First-principles data

Q: What does DFT (r2SCAN) give for La2Pt4InSb3 (space group P-4m2, #115)?
A: The electrons per atom (filled shells, Sb 5p) is 3.4 and the band centre from the Fermi level (filled shells, Sb 5p) is -4.16 eV.

Task: estimate the DFT (r2SCAN) result for YCuZnGa2 (space group I-4m2, #119).
Answer: electrons per atom (filled shells, Y 4d) 2.2, band centre from the Fermi level (filled shells, Y 4d) -2.25 eV, electrons per atom (filled shells, Cu 3d) 9.7, band centre from the Fermi level (filled shells, Cu 3d) -3.22 eV, electrons per atom (filled shells, Zn 3d) 9.9 and band centre from the Fermi level (filled shells, Zn 3d) -7.60 eV